First-principles data

[SevenNet-0 (machine-learned potential)] La2CoAlO6 (lanthanum cobalt aluminum oxide) (P4/mmm): cell volume V (Z = 1) = 113.6 Å³
[PBEsol] rock-salt tin monosulfide: volume of the unit cell = 188.8 Å³, number of atoms in the cell = 8
[PBEsol] TiMo3C4 (titanium molybdenum carbide) (C2/m): cell volume V (Z = 2) = 160.5 Å³, volume per atom = 10.03 Å³
[PBEsol] LaZr2Sn intermetallic (Cmcm): unit cell volume = 426.3 Å³, number of formula units Z = 4
[r²SCAN] LiTiNbO5 (lithium titanium niobium oxide) (Cmc21): unit cell volume = 375.7 Å³, number of formula units Z = 4
[r²SCAN] MgPtMoO6 (magnesium platinum molybdenum oxide) (P-421m): cell volume V = 195.5 Å³, number of atoms in the cell = 18
[r2SCAN+rVV10] Y2Au2Bi intermetallic (P4/mbm): unit cell volume (Z = 2) = 241.2 Å³
[PET-OMat-S (machine-learned potential)] WRuO4 (tungsten ruthenium oxide) (P-421m): conventional cell volume = 135.8 Å³, number of atoms in the cell = 12, volume per atom = 11.31 Å³